1. trigonal PtSn2Te6 in P-3m1: PBE+D3(BJ) unit cell volume 250.9 Å³, number of formula units Z 1, volume per atom 27.88 Å³
2. high-temperature germanium disulphide: r²SCAN unit cell volume 1338 Å³, number of atoms in the cell 48
3. GeSiCSn in R3m: PET-MAD-S 1.6 (machine-learned potential) unit cell volume (hexagonal axes, Z = 3) 221.9 Å³, volume per atom 18.49 Å³
4. triclinic ZnAu4Sc in P-1: r²SCAN unit cell volume 104.7 Å³, number of formula units Z 1
5. cubic AlGaCo2 in Fm-3m: optB88-vdW unit cell volume 186.6 Å³, number of formula units Z 4
6. orthorhombic Al2In2NP3 in Pmm2: GGA-PBEsol unit cell volume 158.2 Å³, number of formula units Z 1
7. Pb2CuTeO6 in I4/m: SevenNet-l3i5 (machine-learned potential) unit cell volume (20 atoms) 264.9 Å³
8. tetragonal HgCdSe2 in P-4m2: GGA-PBEsol unit cell volume (4 atoms) 114.3 Å³
9. NbNi6Ge6 in P6/mmm: GGA-PBEsol unit cell volume (13 atoms) 166.6 Å³
10. cubic beryllium dichloride in Ia-3d: r²SCAN unit cell volume (Z = 24) 1860 Å³
11. orthorhombic MoLiPO in Pmma: OFR2 (remark: doubtful: the cell isn't fully relaxed) unit cell volume 113.1 Å³, number of formula units Z 2
12. monoclinic SbAl5PAs5 in Cm: r²SCAN unit cell volume 566.2 Å³, number of formula units Z 2, volume per atom 23.59 Å³